Computed values

Within r2SCAN meta-GGA, tetragonal VPt₆Al (P4/mmm) is found to have a main component Vzz of the EFG tensor at V of -2.60 ×10²¹ V/m², a vanadium electric field gradient (EFG) asymmetry parameter of 0.00, an absolute value of the nuclear quadrupole coupling constant of vanadium of 3.27 MHz, a highest NQR transition frequency for V of 0.701 MHz and a main component Vzz of the EFG tensor at Al of -0.01 ×10²¹ V/m².

Rb2IrCl2F4 (C2/m) was studied in r2SCAN meta-GGA, where its main component Vzz of the EFG tensor at Rb equals -3.64 ×10²¹ V/m², its rubidium electric field gradient (EFG) asymmetry parameter equals 0.46, its absolute value of the nuclear quadrupole coupling constant of rubidium equals 11.7 MHz, its highest NQR transition frequency for Rb equals 6.08 MHz, its main component Vzz of the EFG tensor at Cl equals 21.4 ×10²¹ V/m² and its chlorine electric field gradient (EFG) asymmetry parameter equals 0.04.

Ni5CoSe12 (C2/m) was studied in r2SCAN+rVV10, where its main component Vzz of the EFG tensor at Co equals 2.34 ×10²¹ V/m², its cobalt electric field gradient (EFG) asymmetry parameter equals 0.00, its absolute value of the nuclear quadrupole coupling constant of cobalt equals 23.8 MHz and its highest NQR transition frequency for Co equals 5.09 MHz.

orthorhombic Ca₃NiZn₂ (Pnma) was studied in r2SCAN meta-GGA, where its main component Vzz of the EFG tensor at Ni equals 1.48 ×10²¹ V/m², its nickel electric field gradient (EFG) asymmetry parameter equals 0.06, its absolute value of the nuclear quadrupole coupling constant of nickel equals 5.82 MHz and its highest NQR transition frequency for Ni equals 2.91 MHz.

Within r2SCAN+rVV10, orthorhombic Pb₂US₄ (Pbam) is found to have a main component Vzz of the EFG tensor at Pb of 8.23 ×10²¹ V/m² and a lead electric field gradient (EFG) asymmetry parameter of 0.87.

Within r2SCAN meta-GGA, orthorhombic Sc₂Au₈Al (Immm) is found to have a main component Vzz of the EFG tensor at Sc of -2.03 ×10²¹ V/m², a scandium electric field gradient (EFG) asymmetry parameter of 0.53, an absolute value of the nuclear quadrupole coupling constant of scandium of 10.8 MHz, a highest NQR transition frequency for Sc of 2.24 MHz, a main component Vzz of the EFG tensor at Al of 3.74 ×10²¹ V/m² and an aluminum electric field gradient (EFG) asymmetry parameter of 0.27.

Within r2SCAN meta-GGA, La9ScMg2 (P4/mmm) is found to have a main component Vzz of the EFG tensor at Mg of 0.15 ×10²¹ V/m², a magnesium electric field gradient (EFG) asymmetry parameter of 0.00, an absolute value of the nuclear quadrupole coupling constant of magnesium of 0.721 MHz and a highest NQR transition frequency for Mg of 0.216 MHz.

Within r2SCAN meta-GGA, orthorhombic NaYSiO₄ (Pnma) is found to have a main component Vzz of the EFG tensor at Si of -2.26 ×10²¹ V/m² and a silicon electric field gradient (EFG) asymmetry parameter of 0.99.

tetragonal YCoSn₃ (I4mm) was studied in r2SCAN meta-GGA, where its main component Vzz of the EFG tensor at Y equals -0.78 ×10²¹ V/m², its yttrium electric field gradient (EFG) asymmetry parameter equals 0.00, its main component Vzz of the EFG tensor at Co equals -2.96 ×10²¹ V/m², its cobalt electric field gradient (EFG) asymmetry parameter equals 0.00, its absolute value of the nuclear quadrupole coupling constant of cobalt equals 30.1 MHz and its highest NQR transition frequency for Co equals 6.45 MHz.

hexagonal CaAgSn (P-6m2) was studied in r2SCAN meta-GGA, where its main component Vzz of the EFG tensor at Ca equals -0.11 ×10²¹ V/m², its calcium electric field gradient (EFG) asymmetry parameter equals 0.00, its absolute value of the nuclear quadrupole coupling constant of calcium equals 0.105 MHz, its highest NQR transition frequency for Ca equals 0.023 MHz, its main component Vzz of the EFG tensor at Ag equals 17.0 ×10²¹ V/m² and its silver electric field gradient (EFG) asymmetry parameter equals 0.00.

triclinic C₂₀H₁₄N₂ (P-1) was studied in r2SCAN+rVV10, where its main component Vzz of the EFG tensor at N equals -9.38 ×10²¹ V/m², its nitrogen electric field gradient (EFG) asymmetry parameter equals 0.31, its absolute value of the nuclear quadrupole coupling constant of nitrogen equals 4.64 MHz and its highest NQR transition frequency for N equals 3.83 MHz.

orthorhombic Mg₃Pd₂Sn (Cmmm) was studied in r2SCAN meta-GGA, where its main component Vzz of the EFG tensor at Pd equals 4.43 ×10²¹ V/m², its palladium electric field gradient (EFG) asymmetry parameter equals 0.42, its absolute value of the nuclear quadrupole coupling constant of palladium equals 70.7 MHz, its highest NQR transition frequency for Pd equals 20.5 MHz, its main component Vzz of the EFG tensor at Sn equals 10.3 ×10²¹ V/m² and its tin electric field gradient (EFG) asymmetry parameter equals 0.60.